Calculated properties

With r2SCAN+rVV10, we obtain for quadruple perovskite Cs4Bi2CdCl12 a net magnetic moment per formula unit of 0.00 μB.